[DFT-r2SCAN] BiGe2Pd9 (P4/mmm): ε2^inter(0.5 eV) = 32, ε2^inter(0.75 eV) = 30, ε2^inter(1 eV) = 30, ε2^inter(1.25 eV) = 38, ε2^inter(1.5 eV) = 47, ε2^inter(2 eV) = 38